Computed values

formula & symmetry & theory & result & measured \\
\hline
K2ReOCl5 & Pnma & r2SCAN+rVV10 shifted to the HSE06 gap & long-wavelength index of refraction 1.85; high-frequency relative permittivity 3.40; n(589 nm) 1.92; long-wavelength birefringence 0.017; birefringence at 589 nm 0.013; lowest photon energy with direct absorption coefficient α$_{dir}$ ≥ 1 μm⁻¹ 2.30 eV & - \\
K2HfBr6 & Fm-3m & r2SCAN+rVV10 shifted to the HSE06 gap & long-wavelength index of refraction 1.88; high-frequency relative permittivity 3.54; n(589 nm) 1.94; constringence 21; lowest photon energy with direct absorption coefficient α$_{dir}$ ≥ 1 μm⁻¹ 4.35 eV; calculated energy difference ΔE (absorption onset minus band gap) 0.14 eV & - \\
bismuth selenobromide & Pnma & r2SCAN shifted to the HSE06 gap with spin–orbit coupling & long-wavelength index of refraction 3.05; high-frequency relative permittivity 9.27; n(589 nm) 3.73; long-wavelength birefringence 0.319; birefringence at 589 nm 0.645; lowest photon energy with direct absorption coefficient α$_{dir}$ ≥ 1 μm⁻¹ 1.76 eV & - \\
Tl$_2$PbPaBr$_8$ & P2/m & r2SCAN+rVV10 shifted to the HSE06 gap & long-wavelength index of refraction 1.90; high-frequency relative permittivity 3.59; n(589 nm) 1.94; long-wavelength birefringence 0.143; birefringence at 589 nm 0.162; constringence 28 & - \\
Li$_2$Ag$_2$MgF$_6$ & C2/m & r2SCAN shifted to the HSE06 gap & long-wavelength index of refraction 1.56; high-frequency relative permittivity 2.43; n(589 nm) 1.57; long-wavelength birefringence 0.016; birefringence at 589 nm 0.018; constringence 52 & - \\
C4H4BrN2NaO3 & C2/c & r2SCAN+rVV10 shifted to the HSE06 gap & long-wavelength index of refraction 1.70; high-frequency relative permittivity 2.90; n(589 nm) 1.73; long-wavelength birefringence 0.193; birefringence at 589 nm 0.209; constringence 34 & - \\
Rb$_2$Co$_3$S$_4$ & Ibam & r2SCAN shifted to the HSE06 gap & long-wavelength index of refraction 2.26; high-frequency relative permittivity 5.11; n(589 nm) 2.47; long-wavelength birefringence 0.329; birefringence at 589 nm 0.523; constringence 5.1 & - \\
TbHo$_2$TmN$_4$ & P2/m & r2SCAN shifted to the HSE06 gap & long-wavelength index of refraction 3.06; high-frequency relative permittivity 9.39; n(589 nm) 2.93; long-wavelength birefringence 0.003; birefringence at 589 nm 0.012; lowest photon energy with direct absorption coefficient α$_{dir}$ ≥ 1 μm⁻¹ 1.21 eV & - \\
CsHgNbCl$_6$ & P312 & r2SCAN+rVV10 shifted to the HSE06 gap & long-wavelength index of refraction 2.24; high-frequency relative permittivity 5.00; long-wavelength birefringence 0.495; birefringence at 589 nm 1.841; lowest photon energy with direct absorption coefficient α$_{dir}$ ≥ 1 μm⁻¹ 1.64 eV; calculated energy difference ΔE (absorption onset minus band gap) 0.04 eV & - \\
Na$_3$MnV$_3$S$_8$ & R$\bar{3}$m & r2SCAN shifted to the HSE06 gap & long-wavelength index of refraction 3.24; high-frequency relative permittivity 10.5; n(589 nm) 2.20; long-wavelength birefringence 0.858; birefringence at 589 nm 0.221; lowest photon energy with direct absorption coefficient α$_{dir}$ ≥ 1 μm⁻¹ 0.90 eV & - \\
Mg3WN4 & Pmn21 & r2SCAN shifted to the HSE06 gap & long-wavelength index of refraction 2.19; high-frequency relative permittivity 4.78; n(589 nm) 2.25; long-wavelength birefringence 0.031; birefringence at 589 nm 0.035; constringence 25 & - \\
La$_2$HfN$_2$Se$_2$ & I4/mmm & r2SCAN shifted to the HSE06 gap & long-wavelength index of refraction 2.82; high-frequency relative permittivity 7.96; n(589 nm) 3.09; long-wavelength birefringence 0.010; birefringence at 589 nm 0.143; lowest photon energy with direct absorption coefficient α$_{dir}$ ≥ 1 μm⁻¹ 1.81 eV & - \\
indium orthoborate & Pnma & r2SCAN shifted to the HSE06 gap & long-wavelength index of refraction 1.77; high-frequency relative permittivity 3.15; n(589 nm) 1.79; long-wavelength birefringence 0.046; birefringence at 589 nm 0.049; constringence 54 & InBO3 (phase not stated): refractive index 1.776 (at 589 nm, least principal value) \\
CuZnPtO$_4$ & Imma & r2SCAN shifted to the HSE06 gap & long-wavelength index of refraction 2.35; high-frequency relative permittivity 5.52; n(589 nm) 2.48; long-wavelength birefringence 0.134; birefringence at 589 nm 0.166; constringence 11 & - \\
Ba$_2$Nb$_3$WO$_{12}$ & R$\bar{3}$m & r2SCAN+U shifted to the HSE06 gap & long-wavelength index of refraction 2.26; high-frequency relative permittivity 5.11; n(589 nm) 2.39; long-wavelength birefringence 0.029; birefringence at 589 nm 0.077; lowest photon energy with direct absorption coefficient α$_{dir}$ ≥ 1 μm⁻¹ 1.59 eV & - \\
MgFeSiO$_4$ & Pnma & r2SCAN+U shifted to the HSE06 gap & long-wavelength index of refraction 1.74; high-frequency relative permittivity 3.04; n(589 nm) 1.76; long-wavelength birefringence 0.042; birefringence at 589 nm 0.044; constringence 51 & - \\